[DFT (r2SCAN)] Na3Bi2MnS6 in C2/m: absolute value of the spin moment μ_S at the Mn site (SOC included) = 3.78 μ_B, net spin moment with SOC = 4.00 μB per formula unit
[r2SCAN+SOC] YMnAlS4 in Imma, orthorhombic: E_MCA = 0.030 meV per magnetic atom
[DFT (r2SCAN)] InAl2NAs2 in Imm2, orthorhombic: minimum optical phonon frequency ω_min at the Γ point (imaginary modes negative) = 102.8 cm^-1
[PET-MAD-S 1.6 (machine-learned potential)] CsRbBi2S4 in C2, monoclinic (remark: without LO-TO splitting): highest optical phonon frequency at Γ = 304 cm^-1
[r2SCAN+rVV10] C5H6ClN3O in Pnma, orthorhombic: mean Bader effective charge Q_B of C = 0.94 e, mean Bader effective charge Q_B of H = 0.07 e, mean Bader effective charge Q_B of O = -1.15 e, mean Bader effective charge Q_B of N = -1.26 e, mean Bader effective charge Q_B of Cl = -0.17 e
[DFT (PBEsol)] Ag2HgSiS2Te2 in Fmm2, orthorhombic: ΔH_f = -0.2 eV per atom
[DFT-LDA] MnPd2In in I4/mmm, tetragonal: ΔH_f = -0.3 eV per atom
[DFT (r2SCAN)] Pb2TeCl2 in P-3m1, trigonal: minimum optical phonon frequency ω_min at the Γ point (imaginary modes negative) = 41.60 cm^-1
[r2SCAN+SOC] CsCr3Se3 in P63/m: MAE density = -0.61 MJ/m³, E_MCA = -0.23 meV per magnetic atom
[r2SCAN+rVV10] In2SnS in I-42d, tetragonal: modulus of elasticity in shear = 17.4 GPa, modulus of elasticity = 46.4 GPa, Poisson's ratio (μ) = 0.33, density = 5.17 g/cm³, B = 45.9 GPa, Ranganathan–Ostoja-Starzewski anisotropy index = 1.3
[r2SCAN with HSE06 band edges] O3-NaRhO2 in R-3m, interstitial O (remark: further charges may be stable): N_unpaired (q = 0) = 0.00, N_unpaired (q = -1) = 1
[r2SCAN+U] MgNiFe4O8 in C2/m: elastic stiffness C46 = 17.2 GPa
[hybrid DFT (HSE06)] C4H8CoO7 in P-1, triclinic: computed band gap = 3.6 eV
[r2SCAN+rVV10 with HSE06 band edges] Ag2CdSnSe3S in Cm, monoclinic, vacancy on the Sn sublattice, in the growth that favours it most: formation energy (charge +2, Fermi level at VBM) = 1.76 eV, formation energy (charge +1, Fermi level at VBM) = 2.03 eV, formation energy (charge 0, Fermi level at VBM) = 2.69 eV, formation energy (charge -1, Fermi level at VBM) = 3.79 eV, formation energy (charge -2, Fermi level at VBM) = 4.43 eV
[hybrid DFT (HSE06)] vanadium monotelluride in P4/nmm, tetragonal: computed band gap = 0.4 eV
[HSE06 with r2SCAN's spin-orbit shift] 2D heterostructure antimonene/MoS2: computed E_g(bottom layer) = 2.074 eV, computed E_g(top layer) = 1.466 eV
[DFT-LDA] K2MnCl4Br2 in I4/mmm, tetragonal, +2.4% uniaxial strain along [001], other dimensions held: net spin moment = 0.3 μB/atom
[DFT (r2SCAN)] CaPd2Al in Pmmn, orthorhombic: energy width ΔE of the hyperbolic window = 0.00 eV, ⟨ε_2^inter⟩ (800–2500 nm) = 37
[r2SCAN+rVV10 shifted to the HSE06 gap] Te3SeO8 in P-1, triclinic: refractive index at 589 nm in a direction 22° from the a axis = 2.22, n at 589 nm along the indicatrix axis 35° from the crystallographic c axis = 2.25, refractive index for 589 nm light polarised at an angle of 48° to the b-axis = 2.29
[DFT (r2SCAN)] 3R β-CuSCN in R3m: number of 3d electrons per copper atom in filled states = 9.7, centroid of the occupied Cu 3d PDOS (E_VBM = 0) = -2.05 eV, number of 2p electrons per carbon atom in filled states = 2.2, centroid of the occupied C 2p PDOS (E_VBM = 0) = -5.88 eV, number of 2p electrons per nitrogen atom in filled states = 3.7, centroid of the occupied N 2p PDOS (E_VBM = 0) = -5.78 eV
[DFT (r2SCAN)] LaCuNiGe2 in P4/nmm, tetragonal: average volume per atom = 18 Å³ per atom
[r2SCAN+U+rVV10] MgMn5Cl12 in C2/m, monoclinic: ΔH_f = -1.7 eV per atom
[r2SCAN+rVV10] CsLiGa2I8 in R-3: Li NQCC (absolute value) = 0.0064 MHz, highest nuclear quadrupole resonance frequency of lithium = 0.0032 MHz, zz component of the Ga electric-field-gradient tensor in its principal axis system = -0.67 ×10²¹ V/m², EFG asymmetry parameter η at the Ga site = 0.00, Ga NQCC (absolute value) = 2.76 MHz, highest nuclear quadrupole resonance frequency of gallium = 1.38 MHz
[DFT (PBEsol)] Mn2FePt9 in P-3m1: average volume per atom = 14 Å³ per atom